Calculated properties

crystal	space group	case	method	γel [mJ/(mol K²)]
Sc3TiSn2N2	P3m1	-	PBEsol+DMFT	8.048
Ga2ZnPd4Sc	P4/mmm, tetragonal	P4/mmm ordering, 100% unlike pairs	PBEsol+DMFT	9.160
Au4Pt4Rh	I4/mmm, tetragonal	-	PBEsol+DMFT	27.441
V2CuSi2	P4/mbm, tetragonal	-	PBEsol+DMFT	21.665
Ag3Ni	P4/nmm, tetragonal	lattice parameters set to NiPt3 values	PBEsol+DMFT	9.092
TiZrHf2N4	R-3m, rhombohedral	(11-20) face, 7.9 Å slab	PBEsol+DMFT	9.344
marcasite-type ruthenium dinitride (RuN2)	-	(100) face, 4.1 Å slab	PBEsol+DMFT	5.322
Al4Pt2Co	R-3m, rhombohedral	-	PBEsol+DMFT	2.835